r2SCAN run on C₁₀H₆N₄O₄ in P2₁/c finished: r2SCAN band gap before spin-orbit correction = 2.33 eV
r2SCAN run on amorphous Fe₆₂Cr₂₀B₁₈ (at.%) (remark: a learned potential made the glass) finished: harmonic specific heat at 500 K = 0.503 kJ/(kg K), harmonic specific heat at 600 K = 0.511 kJ/(kg K)
r2SCAN run on Fe₁₃Co₂ in C2/m finished: ħω_p = 5.79 eV, rms Fermi velocity ⟨v_F²⟩^(1/2) = 4.56 ×10⁵ m/s, figure of merit ρ_0λ = 9.53 ×10⁻¹⁶ Ω m², smallest principal plasma frequency = 5.61 eV, plasma frequency along the direction where it is highest = 5.98 eV, ρ_0λ along the best axis = 8.88 ×10⁻¹⁶ Ω m²
r2SCAN run on 3R beta-CuSCN, neutral copper-site vacancy (V_Cu), Cu-rich finished: defect formation energy = 0.5 eV
PBEsol run on CaLaAsSe in R3m (remark: without LO-TO splitting) finished: maximum zone-center phonon frequency (no LO-TO splitting) = 212 cm^-1
SevenNet-l3i5 (machine-learned potential) run on SrTaNO₂ in Ima2, -4.5% biaxial strain parallel to (001), zero out-of-plane strain finished: strain energy E_s = 83.78 meV/atom, direction-averaged in-plane stress σ_ip (positive for tension) = -24.62 GPa
r2SCAN run on PdZn₃ in Cmcm finished: computed band-gap energy = 0.0 eV
r2SCAN run on Sc₈Cu₂Au in C2/m finished: Sc 3d electron count per atom (filled states) = 1.9, Sc 3d-band center vs. E_F (occupied states) = -1.16 eV, Cu 3d electron count per atom (filled states) = 9.7, Cu 3d-band center vs. E_F (occupied states) = -3.28 eV, Au 5d electron count per atom (filled states) = 9.5, Au 5d-band center vs. E_F (occupied states) = -5.36 eV
r²SCAN+U run on Sr3CuMnO6 in C2/c finished: band gap pressure coefficient = 0.1 meV/GPa, computed band gap volume deformation potential = -0.02 eV, computed slope of the minimum direct gap vs. ln(V/V_0) = -0.45 eV, d ln M/d ln V = 0.29, bulk modulus (K) = 111 GPa
r²SCAN+rVV10 run on Sr₃Bi₂O in Cmcm finished: enthalpy of formation = -1.7 eV atom⁻¹
r2SCAN run on Ta₅NbN₆ in P6̄ finished: enthalpy of formation = -1.4 eV atom⁻¹
r2SCAN run on BaYCuS₃ in Cmcm, silver incorporated on the copper sublattice (Ag_Cu), 1 of 6 replaced finished: lattice parameter a = 4.032 Å, lattice constant b = 13.56 Å, c-axis lattice parameter = 10.26 Å, ⟨d_NN⟩ (dopant site, 4-fold coordination) = 2.526 Å, relative variation of the volume per atom = 0.954 %
r²SCAN+rVV10 run on Bi₃Te₂Se in P3̄m1 finished: σ_abs/V for a small spherical nanoparticle in water at λ = 400–700 nm = 6.9 μm²/μm³, σ_abs/V for a small spherical nanoparticle in water at λ = 700–1350 nm = 2.1 μm²/μm³
r2SCAN run on Ca₄AuCu₃ in Pmm2 finished: lattice parameter a = 4.134 Å, lattice constant b = 4.329 Å, c-axis lattice parameter = 10.80 Å, ρ_calc = 4.708 g/cm3, average distance from each atom to its closest neighbor = 2.785 Å
r2SCAN run on ScTi₃Pd₁₂ in P4/mmm finished: ρλ figure of merit along the worst transport axis = 50.2 ×10⁻¹⁶ Ω m²
HSE06 run on Cu₂CdCl₄ in P4̄2m finished: computed smallest direct band-gap energy E_g,dir = 2.47 eV, computed fundamental gap including spin–orbit effects = 2.42 eV